First-principles data

1. Tl2CuO4 in I4_1/a: r2SCAN+U net moment 0.00 μB/formula unit
2. LiTiO2 in I4_1/amd: GGA-PBEsol net moment 0.00 μB/formula unit
3. D022 VPd3: GAM (remark: other calculations of this phase find no net moment) net moment 1.87 μB/formula unit
4. SbSCl9 in C2/m: r2SCAN+D4 net moment 0.00 μB/formula unit
5. ErP2 in P6/mmm: GGA-PBEsol (remark: another spin order may be lower) net moment 2.37 μB/formula unit
6. MnRhAs in P4/nmm: r²SCAN net moment 0.00 μB/formula unit
7. Sc2Se3 (scandium(III) selenide) in Fddd: r2SCAN+rVV10 net moment 0.00 μB/formula unit
8. CsHf2Se6 in Immm: HSE net moment 0.00 μB/formula unit
9. MnZn3 in P-6m2: revTPSS (remark: not the ground state) net moment 2.71 μB/formula unit
10. Cr2MoFe6Si3 in Immm: optPBE-vdW (remark: another spin order may be lower) net moment 5.77 μB/formula unit
11. CrTiCN in P4/mmm: HSE (remark: another spin order may be lower) net moment 2.57 μB/formula unit
12. Hf2Ni3Be14 in R-3m: r²SCAN net moment 0.00 μB/formula unit
13. vulcanite (copper monotelluride): LDA net moment 0.00 μB/formula unit
14. ilmenite-type manganese metastannate in R-3: HSE03 net moment 0.00 μB/formula unit
15. CaGa2O4 in C2: r²SCAN net moment 0.00 μB/formula unit
16. NaMoN2 in Pbca: r²SCAN (remark: the magnetic order is undecided) net moment 0.00 μB/formula unit
17. TiRuRhIn in F-43m: GGA-PBEsol net moment 0.00 μB/formula unit
18. Ni13CoIr2 in P4/mmm: LDA (remark: another spin order may be lower) net moment 8.70 μB/formula unit
19. Na2BaCaTa4O12 in Immm: GGA-PBEsol net moment 0.00 μB/formula unit
20. CaPdCd in Pnma: r²SCAN net moment 0.00 μB/formula unit
21. HfCuF6 in R-3: r²SCAN (remark: another spin order may be lower) net moment 1.00 μB/formula unit
22. Ti2RuFeO6 in R3: RPBE (remark: another spin order may be lower) net moment 4.00 μB/formula unit
23. TiTaO4 in P-42_1m: r2SCAN+U net moment 0.00 μB/formula unit
24. FeCuGa2 in P4/mmm: LDA (remark: doubtful: it relaxed to a cell whose proportions differ from the given one's by over 8%) net moment 0.00 μB/formula unit
25. ZrNi4As2 in P4_2/mnm: r²SCAN (remark: the magnetic order is undecided) net moment 0.57 μB/formula unit
26. LaSn in Cmcm: r²SCAN net moment 0.00 μB/formula unit
27. CrIrTe4 in C2/m: r2SCAN+rVV10 net moment 0.00 μB/formula unit
28. Ra2ScAsO6 in Fm-3m: r²SCAN net moment 0.00 μB/formula unit
29. BaSrCu2Si2 in P-3m1: r²SCAN net moment 0.00 μB/formula unit
30. GdCdAsO in P4/nmm: PBEsol+SOC (remark: another spin order may be lower) net moment 6.95 μB/formula unit
31. Li8IrO6 in R-3: r²SCAN net moment 0.00 μB/formula unit
32. NiTeO3 (nickel tellurite) in Pnma: r2SCAN+U+rVV10 net moment 0.00 μB/formula unit